Simulation summary

Task: estimate the PET-OMAD-S (machine-learned potential) result for cubic zinc telluride.
Answer: cell volume V (Z = 4) 224.0 Å³